Simulation summary

According to r2SCAN meta-GGA, the Ba₂PbO₃(001) surface (P-1) has a surface energy of 0.26 J/m². According to r2SCAN meta-GGA, AgGe₂SiP₄ (Fmm2) has a plasma frequency of 3.48 eV, a rms Fermi velocity of 7.53 ×10⁵ m/s, a resistivity times mean free path of 32.9 ×10⁻¹⁶ Ω m², a lowest plasma frequency of 1.43 eV, a highest plasma frequency of 5.64 eV and a resistivity times mean free path along best axis of 13.4 ×10⁻¹⁶ Ω m². According to r2SCAN+rVV10, C₆H₁₈O₈P₂Zn (C2/c) has an elastic constant (C11) of 16.5 GPa, an elastic constant (C12) of 12.1 GPa, an elastic constant (C13) of 19.4 GPa, an elastic constant (C22) of 18.9 GPa, an elastic constant (C23) of 19.7 GPa and an elastic constant (C33) of 63.7 GPa. At the r2SCAN+rVV10 level, La4Te3S (Cmmm) shows an interband ε2 (0.5 eV) of 67, an interband ε2 (0.75 eV) of 36, an interband ε2 (1 eV) of 19, an interband ε2 (1.25 eV) of 9.6, an interband ε2 (1.5 eV) of 5.5 and an interband ε2 (2 eV) of 3.0. According to r2SCAN meta-GGA, KSb(PO₄)₂ (R-3) has an electrons per atom (filled shells, P 3p) of 1.1, a band centre from the valence band top (filled shells, P 3p) of -5.07 eV, an electrons per atom (filled shells, O 2p) of 5.0 and a band centre from the valence band top (filled shells, O 2p) of -2.79 eV. According to HSE06+SOC, conduction electrons in CaTiN₂ (Pmmn) has a Seebeck coefficient at 900 K (doping 1e+18 per cm³) of -574 μV/K, a Seebeck coefficient at 900 K (doping 1e+19 per cm³) of -376 μV/K and a Seebeck coefficient at 900 K (doping 1e+20 per cm³) of -179 μV/K. According to r2SCAN meta-GGA, IrGe (Pnma) has an interband ε2 (0.5 eV) of 20, an interband ε2 (0.75 eV) of 13, an interband ε2 (1 eV) of 10, an interband ε2 (1.25 eV) of 11, an interband ε2 (1.5 eV) of 10 and an interband ε2 (2 eV) of 15. At the r2SCAN with HSE06 band edges level, Li on Sr's site in SrSi7N10 (Pc) (remark: further charges may be stable) shows a transition level above valence band (0/-1) of 1.07 eV and a transition level below conduction band (0/-1) of 4.25 eV.